DD-r2SCANH run on ZrMgN2 in I4_1/amd finished: calculated smallest direct gap = 1.773 eV